Lu4Ag2LiCuS8 (Cm, #8) by PET-OMAD-S (machine-learned potential) → unit-cell volume (32 atoms) 654.2 Å³, volume per atom 20.44 Å³
Nb2CoIr5 (I4/mmm) by BEEF-vdW → unit cell volume 236.3 Å³, number of atoms in the cell 16
Pt5SbSi (P4/mmm, #123) by rMS-RPBEl → unit-cell volume 111.4 Å³, number of atoms in the cell 7
NbRu3B (Pm-3m) by r²SCAN → volume of the unit cell 66.35 Å³, number of atoms in the cell 5
trilithium vanadate (I-42m, #121) by PBEsol → unit cell volume (Z = 2) 168.0 Å³, volume per atom 10.50 Å³
HgGa2SeS3 (P2, #3) by optB86b-vdW → unit cell volume 327.9 Å³, number of atoms in the cell 14
ordered Ba0.5Sr0.5Cd (R3m, #160) by PBEsol → cell volume V (hexagonal axes, 12 atoms) 480.8 Å³
gallium aluminum nitride (GaAl2N3) (I-4m2, #119) by PET-OMat-S (machine-learned potential) → unit cell volume 132.1 Å³, number of formula units Z 2
iron indium iridium oxide (Fe2InIrO6) (P-3m1, #164) by r²SCAN → unit-cell volume (10 atoms) 113.1 Å³, volume per atom 11.31 Å³
Hf3ZrO8 (P2) by r²SCAN → unit cell volume 147.7 Å³, number of formula units Z 1
yttrium scandium indium nitride (Y2ScInN4) (Cmmm, #65) by r²SCAN → cell volume 214.8 Å³, number of formula units Z 2
NbS2F2 (P-1) by r2SCAN+D3(BJ) → conventional cell volume 165.8 Å³, number of formula units Z 2
tin silicide (SnSi7) (R3m, #160) by PBEsol → unit-cell volume (hexagonal axes) 517.8 Å³, number of formula units Z 3
rubidium lithium telluride (RbLiTe) (P4/nmm, #129) by r²SCAN → volume of the conventional unit cell 195.4 Å³, number of atoms in the cell 6
ordered Rb2S0.5Se0.5 (P4/mmm, #123) by r²SCAN → volume of the conventional unit cell (6 atoms) 247.4 Å³, volume per atom 41.23 Å³
SnReS2Te2 (Pmn21) by rev-vdW-DF2 → unit cell volume 295.4 Å³, number of atoms in the cell 12, volume per atom 24.62 Å³